Calculated properties

Cs2NiU3O12 (space group R-3m, #166) by r2SCAN+U → electric field gradient V_zz at Cs 1.46 ×10²¹ V/m², EFG asymmetry parameter η at the Cs site 0.00, Cs quadrupolar coupling magnitude 0.121 MHz, highest NQR transition frequency for Cs 0.026 MHz, electric field gradient V_zz at Ni 0.11 ×10²¹ V/m², EFG asymmetry parameter η at the Ni site 0.00